First-principles data

[r2SCAN meta-GGA] CaPrSe2 (space group P4/mmm), spin-orbit: if heavy: r2SCAN electron-phonon resistivity at room temperature in the lowest-resistivity direction, including any SOC correction = 20.47 μΩ·cm, resistivity along the most resistive direction divided by that along the least resistive (r²SCAN, any spin-orbit correction included) = 1.19, r2SCAN Ziman electron-phonon resistivity at 77 K, SOC-corrected where applicable = 4.31 μΩ·cm, phonon-limited TCR at room temperature (r2SCAN, including any SOC correction) = 0.350 % per K, τ_Drude (300 K, r2SCAN, SOC-corrected where applicable) = 10.1 fs, bare plasma frequency from the r2SCAN functional, after any correction for spin-orbit effects = 4.61 eV